{"compound": "SrScAs", "space_group": "I4/mmm", "method": "PBEsol", "unit cell volume (12 atoms) [Å³]": 303.9, "volume per atom [Å³]": 25.32}
{"compound": "LiSi2N3", "space_group": "Cmc2_1", "method": "r²SCAN", "unit cell volume [Å³]": 232.6, "number of formula units Z": 4}
{"compound": "GaAlIn4As6", "space_group": "C222", "method": "PET-OMAD-S (machine-learned potential)", "unit cell volume [Å³]": 632.2, "number of formula units Z": 2}
{"compound": "Pd5La", "space_group": "P6/mmm", "method": "vdW-DF-cx", "unit cell volume (Z = 1) [Å³]": 108.2}
{"compound": "barium gallate (BaGa2O4)", "space_group": "P6_322", "method": "r²SCAN", "unit cell volume [Å³]": 222.9, "number of atoms in the cell": 14}
{"compound": "MnTa", "space_group": "Pm-3m", "method": "PBEsol", "unit cell volume [Å³]": 27.70, "number of formula units Z": 1, "volume per atom [Å³]": 13.85}
{"compound": "Ge3SiO8", "space_group": "P2", "method": "rigid-ion Morse (force field)", "unit cell volume [Å³]": 109.5, "number of atoms in the cell": 12}
{"compound": "PdSnF6", "space_group": "R-3m", "method": "r²SCAN", "unit cell volume (hexagonal axes, Z = 3) [Å³]": 315.4}